Simulation summary

| crystal | symmetry | case | measured | method | remark | result |
|---|---|---|---|---|---|---|
| Ca2PdZn4Ga3 | P-4m2 | - | - | DFT-r2SCAN | - | energy above hull (E_hull) 52 meV atom⁻¹; cohesive energy of the solid 2.70 eV atom⁻¹; electronic DOS g(E_F) 0.36 per eV per atom; bare Sommerfeld coefficient 8.5 mJ/(mol K²); crystallographic density D_x 5.82 g cm⁻³ |
| BaSr2Mn2Si4O14 | C2 | - | - | r²SCAN+U | - | constant-volume heat capacity at 50 K 60 J/(mol K); constant-volume heat capacity at 100 K 163 J/(mol K); constant-volume heat capacity at 200 K 310 J/(mol K); constant-volume heat capacity at 298 K 398 J/(mol K); constant-volume heat capacity at 600 K 511 J/(mol K); constant-volume heat capacity at 1000 K 547 J/(mol K) |
| Mg3NiPd2Ga3 | P-62m | - | - | DFT-r2SCAN | - | energy above hull (E_hull) 38 meV atom⁻¹; cohesive energy of the solid 3.44 eV atom⁻¹; electronic DOS g(E_F) 0.33 per eV per atom; bare Sommerfeld coefficient 7.02 mJ/(mol K²); crystallographic density D_x 6.53 g cm⁻³ |
| Ru3 V2 W1 | #123 | - | - | DFT-r2SCAN | - | energy above hull (E_hull) 83 meV atom⁻¹; cohesive energy of the solid 6.20 eV atom⁻¹; electronic DOS g(E_F) 0.83 per eV per atom; bare Sommerfeld coefficient 11.82 mJ/(mol K²); crystallographic density D_x 11.79 g cm⁻³; formation energy with SOC -0.162 eV atom⁻¹ |
| glassy (In₂O₃)₀.₆₈₁(SnO₂)₀.₁₈₅(ZnO)₀.₁₃₄ | - | - | - | r²SCAN+rVV10 | a learned potential made the glass | vibrational entropy S_vib at room temperature 2.68 k_B per atom; ZPE 60.5 meV atom⁻¹ |
| Hf1 Rh2 Zn1 | #139 | on the lattice of TaRh2Zn | - | PBEsol+DMFT | - | coefficient of the T-linear term in the electronic heat capacity 3.824 mJ/(mol K²) |
| Cu1 F2 O6 S2 | #2 | - | - | r²SCAN+rVV10 | - | constant-volume heat capacity at 50 K 43 J/(mol K); constant-volume heat capacity at 100 K 88 J/(mol K); constant-volume heat capacity at 200 K 143 J/(mol K); constant-volume heat capacity at 298 K 179 J/(mol K); constant-volume heat capacity at 600 K 234 J/(mol K); constant-volume heat capacity at 1000 K 257 J/(mol K) |
| Al2 O12 Si4 | #2 | - | - | r²SCAN+rVV10 | - | phonon entropy at 50 K 9 J/(mol K); phonon entropy at 100 K 40 J/(mol K); phonon entropy at 200 K 131 J/(mol K); phonon entropy at 298 K 225 J/(mol K); phonon entropy at 600 K 455 J/(mol K); phonon entropy at 1000 K 661 J/(mol K) |
| Co1 Y1 | #221 | - | - | DFT-r2SCAN | - | energy above hull (E_hull) 26 meV atom⁻¹; cohesive energy of the solid 4.51 eV atom⁻¹; electronic DOS g(E_F) 0.42 per eV per atom; bare Sommerfeld coefficient 1.98 mJ/(mol K²); crystallographic density D_x 6.30 g cm⁻³ |
| C1 Sc1 | #59 | - | C1 Sc1 (Fm-3m): Sommerfeld coefficient = 6 mJ/(mol K²) (low-temperature specific heat) | r²SCAN with the coupling to phonons | - | r2SCAN Sommerfeld coefficient 2.75 mJ/(mol K²) |
| Ge1 La1 N1 Pd1 | #129 | - | - | PBEsol+DMFT | - | coefficient of the T-linear term in the electronic heat capacity 3.924 mJ/(mol K²) |
| Ir4 Mn5 | #139 | at 3 GPa | - | PBEsol+DMFT | not the ground state | coefficient of the T-linear term in the electronic heat capacity 121.50 mJ/(mol K²) |
| Au1 Ba1 Ga1 Ge2 | #119 | - | - | DFT-r2SCAN | - | energy above hull (E_hull) 55 meV atom⁻¹; cohesive energy of the solid 3.69 eV atom⁻¹; electronic DOS g(E_F) 0.24 per eV per atom; bare Sommerfeld coefficient 2.85 mJ/(mol K²); crystallographic density D_x 8.01 g cm⁻³; formation energy with SOC -0.486 eV atom⁻¹ |
| Co4 Mg2 Si4 Sr1 | #121 | at 5 GPa | - | PBEsol+DMFT | - | coefficient of the T-linear term in the electronic heat capacity 18.23 mJ/(mol K²) |
| Y3PbC | Pm-3m | - | - | r²SCAN, quasi-harmonic to first order, at constant pressure, with the electrons' part, if any | - | constant-pressure heat capacity C_p at room temperature computed with the r2SCAN functional 117.0 J/(mol K) |
| Bi1 O6 Sr2 V1 | #36 | - | - | PBEsol, harmonic, at constant volume | - | vibrational heat capacity at 298 K from PBEsol harmonic phonon calculations 200 J/(mol K) |
| Mg2 N2 Sr1 | #164 | - | - | PET-OMAD-S (machine-learned potential) | - | S at 298.15 K 99.40 J/(mol K) |
| Sr2HfNiO6 | P4/mmm | -1.5% biaxial strain in the (110) plane | - | PBEsol+DMFT | - | coefficient of the T-linear term in the electronic heat capacity 3.96 mJ/(mol K²) |
| VTeSe4 | C2/m | - | - | r²SCAN+rVV10 | - | energy above hull (E_hull) 28 meV atom⁻¹; cohesive energy of the solid 3.45 eV atom⁻¹; electronic DOS g(E_F) 0.18 per eV per atom; bare Sommerfeld coefficient 2.52 mJ/(mol K²); crystallographic density D_x 5.54 g cm⁻³; formation energy with SOC -0.402 eV atom⁻¹ |
| Al6 Ti1 W1 | #123 | - | - | DFT-r2SCAN | - | energy above hull (E_hull) 5 meV atom⁻¹; cohesive energy of the solid 4.59 eV atom⁻¹; electronic DOS g(E_F) 0.25 per eV per atom; bare Sommerfeld coefficient 4.80 mJ/(mol K²); crystallographic density D_x 5.40 g cm⁻³; formation energy with SOC -0.306 eV atom⁻¹ |
| In2 Mg6 Ni1 | #189 | - | - | DFT-r2SCAN | - | energy above hull (E_hull) 6 meV atom⁻¹; cohesive energy of the solid 2.32 eV atom⁻¹; electronic DOS g(E_F) 0.38 per eV per atom; bare Sommerfeld coefficient 8.01 mJ/(mol K²); crystallographic density D_x 3.89 g cm⁻³ |
| Nb1 S3 Se3 Sn2 | #146 | - | - | PBEsol+DMFT | - | coefficient of the T-linear term in the electronic heat capacity 4.869 mJ/(mol K²) |
| Cd2Sn2SbAs3 | C2 | - | - | r²SCAN+rVV10, harmonic | - | maximum phonon wavenumber at the r2SCAN level 227 cm-1; harmonic vibrational entropy at 298 K from r2SCAN 327.2 J/(mol K); frequency of the most unstable phonon mode from r2SCAN (negative, or 0 if all modes are stable) 0 cm-1; average vibrational frequency of Sn (r2SCAN) 131 cm-1; r²SCAN average force constant of tin 154 N/m |
| Zr4Zn | I4/m | - | - | DFT-r2SCAN | - | energy above hull (E_hull) 78 meV atom⁻¹; cohesive energy of the solid 4.90 eV atom⁻¹; electronic DOS g(E_F) 0.92 per eV per atom; bare Sommerfeld coefficient 10.80 mJ/(mol K²); crystallographic density D_x 6.70 g cm⁻³ |
| L12 PtNi3 | Pm-3m | +2.4% shear strain between [110] and [001] | - | PBEsol+DMFT | - | coefficient of the T-linear term in the electronic heat capacity 40.88 mJ/(mol K²) |
| Hf1 Sn3 | #65 | - | - | PET-MAD, harmonic, at constant volume, on a structure that the potential relaxed and DFT didn't | - | harmonic heat capacity at 298 K by a learned potential 97.2 J/(mol K) |
| Mg8 Sc3 | #166 | - | - | DFT-r2SCAN | - | energy above hull (E_hull) 13 meV atom⁻¹; cohesive energy of the solid 2.36 eV atom⁻¹; electronic DOS g(E_F) 0.56 per eV per atom; bare Sommerfeld coefficient 14.5 mJ/(mol K²); crystallographic density D_x 2.20 g cm⁻³ |
| V2Rh3Cu | Cmmm | - | - | DFT-r2SCAN | - | energy above hull (E_hull) 40 meV atom⁻¹; cohesive energy of the solid 5.26 eV atom⁻¹; electronic DOS g(E_F) 0.61 per eV per atom; bare Sommerfeld coefficient 8.70 mJ/(mol K²); crystallographic density D_x 9.92 g cm⁻³ |
| B4 Co1 Fe3 | #6 | - | - | PBEsol+DMFT at 600 K with a fixed double counting | - | magnetic-ion character at the poorer band edge in DMFT, set to 0 if gapless or if a wide band determines the gap 0.00 %; electronic heat capacity coefficient by DMFT 63.2 mJ/(mol K²) |
| La3 Mg2 Sn1 | #65 | - | - | DFT-r2SCAN | - | energy above hull (E_hull) 54 meV atom⁻¹; cohesive energy of the solid 3.47 eV atom⁻¹; electronic DOS g(E_F) 1.02 per eV per atom; bare Sommerfeld coefficient 14.40 mJ/(mol K²); crystallographic density D_x 5.18 g cm⁻³; formation energy with SOC -0.395 eV atom⁻¹ |
| rhombohedral Bi₂Te₃ | #166 | - | heat capacity = 124 J/(mol K) (tetradymite, 300 K) | r²SCAN+rVV10, quasi-harmonic to first order, at constant pressure, with the electrons' part, if any | - | constant-pressure heat capacity C_p at room temperature computed with the r2SCAN functional 124.5 J/(mol K) |
| Al1 Ni2 Pt1 | #123 | - | - | DFT-r2SCAN | - | energy above hull (E_hull) 0.0 meV atom⁻¹; cohesive energy of the solid 5.24 eV atom⁻¹; electronic DOS g(E_F) 0.45 per eV per atom; bare Sommerfeld coefficient 4.20 mJ/(mol K²); crystallographic density D_x 11.44 g cm⁻³; formation energy with SOC -0.585 eV atom⁻¹ |